With r²SCAN+rVV10, we obtain for CdIn4Br6 (P4/mnc) a constant-volume heat capacity (Cv, 50 K) of 191 J/(mol K), a constant-volume heat capacity (Cv, 100 K) of 246 J/(mol K), a constant-volume heat capacity (Cv, 200 K) of 267 J/(mol K), a constant-volume heat capacity (Cv, 298 K) of 271 J/(mol K), a constant-volume heat capacity (Cv, 600 K) of 274 J/(mol K) and a constant-volume heat capacity (Cv, 1000 K) of 274 J/(mol K).

Calculations on tetragonal intermetallic MgNbZn6 (P4/mmm, no. 123) with r2SCAN yield a distance to the convex hull of 90 meV atom⁻¹, an E_coh of 2.20 eV per atom, a total DOS at the Fermi energy of 0.48 per eV per atom, an unrenormalized Sommerfeld coefficient γ_0 of 9.04 mJ/(mol K²) and a density ρ of 6.94 g/cc.

With r2SCAN, we obtain for Heusler AlAu2Mn a distance to the convex hull of 16 meV atom⁻¹, an E_coh of 3.78 eV per atom, a total DOS at the Fermi energy of 0.36 per eV per atom, an unrenormalized Sommerfeld coefficient γ_0 of 3.40 mJ/(mol K²), a density ρ of 12.25 g/cc and an energy of formation including the spin-orbit interaction of -0.389 eV per atom.

With PBEsol+DMFT, we obtain for trigonal intermetallic Al4W2Mo3 (P-3m1, no. 164) an electronic specific heat coefficient of 23.859 mJ/(mol K²).

Calculations on tetragonal scandium magnesium rhodium phosphide ScMg2Rh5P2 (P4/mbm, no. 127) with r2SCAN yield a distance to the convex hull of 93 meV atom⁻¹, an E_coh of 4.94 eV per atom, a total DOS at the Fermi energy of 0.32 per eV per atom, an unrenormalized Sommerfeld coefficient γ_0 of 7.4 mJ/(mol K²) and a density ρ of 7.38 g/cc.

Calculations on orthorhombic chromium cobalt phosphide CrCoP (Pnma, no. 62) with PBEsol+DMFT yield an electronic specific heat coefficient of 18.297 mJ/(mol K²).

With r2SCAN, we obtain for hexagonal nickel tin germanide Ni2SnGe (P-6m2, no. 187) a distance to the convex hull of 49 meV atom⁻¹, an E_coh of 4.30 eV per atom, a total DOS at the Fermi energy of 0.48 per eV per atom, an unrenormalized Sommerfeld coefficient γ_0 of 4.52 mJ/(mol K²), a density ρ of 8.32 g/cc and an energy of formation including the spin-orbit interaction of -0.186 eV per atom.

Calculations on orthorhombic lanthanum samarium rhodium silicide LaSmRh4Si4 (Cmmm, no. 65) with PBEsol+DMFT yield an electronic specific heat coefficient of 13.43 mJ/(mol K²).

Calculations on YRuIr (Imma) (-1.5% biaxial strain in the (001) plane) with PBEsol+DMFT yield an electronic specific heat coefficient of 8.694 mJ/(mol K²).

Calculations on orthorhombic titanium tantalum carbide TiTa2C (Cmmm, no. 65) with PBEsol+DMFT yield an electronic specific heat coefficient of 6.196 mJ/(mol K²).

With r2SCAN, we obtain for YSc4Se6 (Cmcm) a distance to the convex hull of 31 meV atom⁻¹, an E_coh of 5.17 eV per atom, a total DOS at the Fermi energy of 0.39 per eV per atom, an unrenormalized Sommerfeld coefficient γ_0 of 10.0 mJ/(mol K²) and a density ρ of 5.08 g/cc.

Calculations on Mg3HfPd4 (P4/mmm) with r2SCAN yield a distance to the convex hull of 17 meV atom⁻¹, an E_coh of 4.19 eV per atom, a total DOS at the Fermi energy of 0.47 per eV per atom, an unrenormalized Sommerfeld coefficient γ_0 of 8.80 mJ/(mol K²), a density ρ of 8.50 g/cc and an energy of formation including the spin-orbit interaction of -0.701 eV per atom.